First-principles data

Calculations on A15 Ta3Ge (space group Pm-3n) with r2SCAN+rVV10 yield a density of 15.12 g/cm3, a decomposition energy ΔEd (compound minus competing phases) of 132 meV atom⁻¹, an energy of cohesion of 7.48 eV/atom and a density of states at the Fermi energy of 1.20 per eV per atom. Experiment gives Ta3Ge (Fe3P type, I-4) a density of 14.83 g/cm³ (X-ray density, X-ray powder diffraction).
Calculations on Ti₆PbSb (space group Pm3̄) with r2SCAN yield a density of 6.98 g/cm3, a decomposition energy ΔEd (compound minus competing phases) of -3 meV atom⁻¹, an energy of cohesion of 4.48 eV/atom and a density of states at the Fermi energy of 1.01 per eV per atom.
With r2SCAN+U, we obtain for Mn₂FeO₆ (space group P2₁/c) a density of 5.09 g/cm3 and a decomposition energy ΔEd (compound minus competing phases) of 64 meV atom⁻¹.
Calculations on CoICl (space group Pna21) with r2SCAN+U yield a density of 3.62 g/cm3 and a decomposition energy ΔEd (compound minus competing phases) of 27 meV atom⁻¹.